DFT results

r2SCAN+rVV10 run on InSn2Te3 [Immm] finished: E_above_hull = 27 meV/atom, atomization energy per atom = 3.16 eV per atom, DOS at E_F = 0.37 per eV per atom, Sommerfeld constant without mass enhancement = 5.28 mJ/(mol K²), density = 6.57 g/cm^3, ΔE_f with SOC = -0.298 eV per atom
r2SCAN+U run on WPO5 [P212121] finished: S_vib at 50 K = 8.4 J/(mol K), S_vib at 100 K = 28.7 J/(mol K), S_vib at 200 K = 75.6 J/(mol K), S_vib at 298 K = 116.2 J/(mol K), S_vib at 600 K = 211.4 J/(mol K), S_vib at 1000 K = 292.6 J/(mol K)
r²SCAN run on tetragonal TlPt5Si [P4/mmm, tetragonal] finished: S_vib at 50 K = 48.3 J/(mol K), S_vib at 100 K = 121.8 J/(mol K), S_vib at 200 K = 222.6 J/(mol K), S_vib at 298 K = 287.7 J/(mol K), S_vib at 600 K = 406.0 J/(mol K), S_vib at 1000 K = 494.9 J/(mol K)
r²SCAN run on orthorhombic Ir4MoNb3 [Pmmm, orthorhombic] finished: E_above_hull = 5 meV/atom, atomization energy per atom = 7.21 eV per atom, DOS at E_F = 0.71 per eV per atom, Sommerfeld constant without mass enhancement = 13.44 mJ/(mol K²), density = 15.23 g/cm^3, ΔE_f with SOC = -0.533 eV per atom
r²SCAN run on rhombohedral ZrScMn2S6 [R3, rhombohedral] finished: E_above_hull = 90 meV/atom, atomization energy per atom = 4.86 eV per atom, DOS at E_F = 0.22 per eV per atom, Sommerfeld constant without mass enhancement = 5.3 mJ/(mol K²), density = 3.61 g/cm^3
r2SCAN+rVV10 run on monoclinic YSb3S6 [P2_1/m, monoclinic] finished: S_vib at 50 K = 46 J/(mol K), S_vib at 100 K = 121 J/(mol K), S_vib at 200 K = 248 J/(mol K), S_vib at 298 K = 336 J/(mol K), S_vib at 600 K = 504 J/(mol K), S_vib at 1000 K = 630 J/(mol K)
r²SCAN run on La6RuIrPt2 [R3] finished: E_above_hull = 55 meV/atom, atomization energy per atom = 5.59 eV per atom, DOS at E_F = 0.67 per eV per atom, Sommerfeld constant without mass enhancement = 15.7 mJ/(mol K²), density = 8.20 g/cm^3, ΔE_f with SOC = -0.726 eV per atom
r²SCAN run on monoclinic Sn5Pd4Mg [C2/m, monoclinic] finished: E_above_hull = 64 meV/atom, atomization energy per atom = 3.86 eV per atom, DOS at E_F = 0.35 per eV per atom, Sommerfeld constant without mass enhancement = 8.3 mJ/(mol K²), density = 8.47 g/cm^3, ΔE_f with SOC = -0.408 eV per atom